{"compound": "orthorhombic CsPS3SeSr", "space_group": "Pnma, orthorhombic", "method": "r²SCAN+rVV10", "ΔH_f [eV per atom]": -1.36}
{"compound": "GaAlSb2", "space_group": "R-3m", "method": "PET-OMAD-S (machine-learned potential)", "G_Hill [GPa]": 18.97, "aggregate Young's modulus Y (VRH) [GPa]": 51.48, "single-crystal elastic constant C11 [GPa]": 85.34, "single-crystal elastic constant C12 [GPa]": 38.82, "single-crystal elastic constant C13 [GPa]": 55.18, "single-crystal elastic constant C33 [GPa]": 71.13}